First-principles data

## 3R-LaCuO2
r2SCAN results
calculated smallest direct band-gap energy E_g,dir: 2.75 eV
calculated electronic band gap E_g with SOC included: 2.68 eV

## cubic PbS2 (lead disulfide) (Fd-3m)
HSE06 results
calculated smallest direct band-gap energy E_g,dir: 1.10 eV

## KSc3Cr2O8(OH)6 (R-3m)
HSE06 results
calculated smallest direct band-gap energy E_g,dir: 4.23 eV
calculated electronic band gap E_g with SOC included: 4.20 eV

## orthorhombic Cs3TaTe2S2 (Pnma)
HSE06 results
calculated smallest direct band-gap energy E_g,dir: 2.81 eV